Simulation summary

Task: estimate the PET-OMAD-S (machine-learned potential) result for Cd2V2O7 (space group C2/m).
Answer: conventional cell volume 307.6 Å³ and number of atoms in the cell 22